Calculated properties

C2H5LiS in P21/c, electrons by HSE06 + SOC → Seebeck coefficient S at T = 300 K and doping concentration 1e+18 cm⁻³ -482 μV/K, Seebeck coefficient S at T = 300 K and doping concentration 1e+19 cm⁻³ -287 μV/K, Seebeck coefficient S at T = 300 K and doping concentration 1e+20 cm⁻³ -117 μV/K
HgS in P63/m, conduction electrons by HSE06 + SOC → Seebeck coefficient S at T = 300 K and doping concentration 1e+18 cm⁻³ -236 μV/K, Seebeck coefficient S at T = 300 K and doping concentration 1e+19 cm⁻³ -84 μV/K, Seebeck coefficient S at T = 300 K and doping concentration 1e+20 cm⁻³ -24 μV/K
In(TeO3)F in P21/c, p-type carriers by r2SCAN + SOC → Seebeck coefficient S at T = 300 K and doping concentration 1e+18 cm⁻³ 681 μV/K, Seebeck coefficient S at T = 300 K and doping concentration 1e+19 cm⁻³ 483 μV/K, Seebeck coefficient S at T = 300 K and doping concentration 1e+20 cm⁻³ 287 μV/K, Seebeck coefficient S at T = 300 K and doping concentration 1e+21 cm⁻³ 114 μV/K
MgHg2CdS4 in I-42m, p-type carriers by r2SCAN + SOC (remark: The undoped crystal's own electrons and holes change the coefficient by 10 μV/K or more up to 10¹⁸ per cm³ at 900 K, and the second set's often at heavier doping and lower temperature too. Those values hang on the gap, and on giving electrons and holes the same relaxation time. r2SCAN usually makes a gap too narrow. HSE06 gives these bands a gap of 1.74 eV) → Seebeck coefficient S at T = 300 K and doping concentration 1e+18 cm⁻³ 583 μV/K, Seebeck coefficient S at T = 300 K and doping concentration 1e+19 cm⁻³ 386 μV/K, Seebeck coefficient S at T = 300 K and doping concentration 1e+20 cm⁻³ 205 μV/K, Seebeck coefficient S at T = 300 K and doping concentration 1e+21 cm⁻³ 77 μV/K
Bi2Ge2S5 in P-3m1, conduction electrons by r2SCAN + SOC (remark: The undoped crystal's own electrons and holes change the coefficient by 10 μV/K or more up to 10¹⁹ per cm³ at 600 K and up to 10²⁰ at 900 K, and the second set's often at heavier doping and lower temperature too. Those values, of which some even have their sign reversed, hang on the gap, and on giving electrons and holes the same relaxation time. r2SCAN usually makes a gap too narrow. HSE06 gives these bands a gap of 0.62 eV) → Seebeck coefficient S at T = 300 K and doping concentration 1e+18 cm⁻³ -381 μV/K, Seebeck coefficient S at T = 300 K and doping concentration 1e+19 cm⁻³ -204 μV/K, Seebeck coefficient S at T = 300 K and doping concentration 1e+20 cm⁻³ -93 μV/K
CaBiO3 in R3, conduction electrons by r2SCAN + SOC → Seebeck coefficient S at T = 300 K and doping concentration 1e+18 cm⁻³ -740 μV/K, Seebeck coefficient S at T = 300 K and doping concentration 1e+19 cm⁻³ -542 μV/K, Seebeck coefficient S at T = 300 K and doping concentration 1e+20 cm⁻³ -346 μV/K, Seebeck coefficient S at T = 300 K and doping concentration 1e+21 cm⁻³ -163 μV/K
PbS2 in Pa-3, conduction electrons by HSE06 + SOC → Seebeck coefficient S at T = 300 K and doping concentration 1e+18 cm⁻³ -457 μV/K, Seebeck coefficient S at T = 300 K and doping concentration 1e+19 cm⁻³ -293 μV/K, Seebeck coefficient S at T = 300 K and doping concentration 1e+20 cm⁻³ -210 μV/K, Seebeck coefficient S at T = 300 K and doping concentration 1e+21 cm⁻³ -104 μV/K
3R-Ta2CS2, conduction electrons by r2SCAN + SOC (remark: The undoped crystal's own electrons and holes change the coefficient by 10 μV/K or more up to 10²¹ per cm³ at 300 K, up to 10²¹ at 600 K and up to 10²¹ at 900 K, and the second set's often at heavier doping and lower temperature too. Those values hang on the overlap, and on giving electrons and holes the same relaxation time. r2SCAN can close a real gap) → Seebeck coefficient S at T = 300 K and doping concentration 1e+18 cm⁻³ -11 μV/K, Seebeck coefficient S at T = 300 K and doping concentration 1e+19 cm⁻³ -11 μV/K, Seebeck coefficient S at T = 300 K and doping concentration 1e+20 cm⁻³ -11 μV/K, Seebeck coefficient S at T = 300 K and doping concentration 1e+21 cm⁻³ -8 μV/K
Sr2InTaO6 in C2/m, conduction electrons by HSE06 + SOC → Seebeck coefficient S at T = 300 K and doping concentration 1e+18 cm⁻³ -434 μV/K, Seebeck coefficient S at T = 300 K and doping concentration 1e+19 cm⁻³ -241 μV/K, Seebeck coefficient S at T = 300 K and doping concentration 1e+20 cm⁻³ -85 μV/K, Seebeck coefficient S at T = 300 K and doping concentration 1e+21 cm⁻³ -58 μV/K
ScCu4In in F-43m, electrons by HSE06 + SOC → Seebeck coefficient S at T = 300 K and doping concentration 1e+18 cm⁻³ 20 μV/K, Seebeck coefficient S at T = 300 K and doping concentration 1e+19 cm⁻³ 19 μV/K, Seebeck coefficient S at T = 300 K and doping concentration 1e+20 cm⁻³ 5 μV/K, Seebeck coefficient S at T = 300 K and doping concentration 1e+21 cm⁻³ -14 μV/K
BaZrWO6 in P-31c, electrons by HSE06 + SOC → Seebeck coefficient S at T = 300 K and doping concentration 1e+18 cm⁻³ -721 μV/K, Seebeck coefficient S at T = 300 K and doping concentration 1e+19 cm⁻³ -523 μV/K, Seebeck coefficient S at T = 300 K and doping concentration 1e+20 cm⁻³ -326 μV/K, Seebeck coefficient S at T = 300 K and doping concentration 1e+21 cm⁻³ -132 μV/K
Ba3Sr2Si2N6 in C2/c, conduction electrons by HSE06 + SOC → Seebeck coefficient S at T = 300 K and doping concentration 1e+18 cm⁻³ -407 μV/K, Seebeck coefficient S at T = 300 K and doping concentration 1e+19 cm⁻³ -216 μV/K, Seebeck coefficient S at T = 300 K and doping concentration 1e+20 cm⁻³ -69 μV/K
K2Mg5Sn3 in I4/mmm, p-type carriers by HSE06 + SOC → Seebeck coefficient S at T = 300 K and doping concentration 1e+18 cm⁻³ 18 μV/K, Seebeck coefficient S at T = 300 K and doping concentration 1e+19 cm⁻³ 20 μV/K, Seebeck coefficient S at T = 300 K and doping concentration 1e+20 cm⁻³ 38 μV/K, Seebeck coefficient S at T = 300 K and doping concentration 1e+21 cm⁻³ 17 μV/K
Ag3In(PO4)2 in C2/m, conduction electrons by r2SCAN + SOC → Seebeck coefficient S at T = 300 K and doping concentration 1e+18 cm⁻³ -388 μV/K, Seebeck coefficient S at T = 300 K and doping concentration 1e+19 cm⁻³ -199 μV/K, Seebeck coefficient S at T = 300 K and doping concentration 1e+20 cm⁻³ -61 μV/K
BaAu2SnSe3S in P1, p-type carriers by r2SCAN + SOC (remark: The undoped crystal's own electrons and holes change the coefficient by 10 μV/K or more up to 10¹⁸ per cm³ at 900 K, and the second set's often at heavier doping and lower temperature too. Those values hang on the gap, and on giving electrons and holes the same relaxation time. r2SCAN usually makes a gap too narrow. HSE06 gives these bands a gap of 1.29 eV) → Seebeck coefficient S at T = 300 K and doping concentration 1e+18 cm⁻³ 444 μV/K, Seebeck coefficient S at T = 300 K and doping concentration 1e+19 cm⁻³ 250 μV/K, Seebeck coefficient S at T = 300 K and doping concentration 1e+20 cm⁻³ 87 μV/K, Seebeck coefficient S at T = 300 K and doping concentration 1e+21 cm⁻³ 17 μV/K
Li8SnO6 in R-3, p-type carriers by HSE06 + SOC → Seebeck coefficient S at T = 300 K and doping concentration 1e+18 cm⁻³ 780 μV/K, Seebeck coefficient S at T = 300 K and doping concentration 1e+19 cm⁻³ 582 μV/K, Seebeck coefficient S at T = 300 K and doping concentration 1e+20 cm⁻³ 384 μV/K, Seebeck coefficient S at T = 300 K and doping concentration 1e+21 cm⁻³ 192 μV/K